First-principles data

formula; space group; theory; average linear thermal expansion coefficient at room temperature (HSE06, full QHA) [10⁻⁶/K]
trigonal ScGa3S6; P-31c, #163; fully quasi-harmonic phonons in HSE06 (with r2SCAN's k-mesh correction); 11.7